First-principles data

| Formula | Symmetry | Functional | Remark | Heat of formation [eV atom⁻¹] |
|---|---|---|---|---|
| Ra4SrO5 | I4/m | SOGGA | doubtful: it includes the strain energy of another functional's geometry | -2.39 |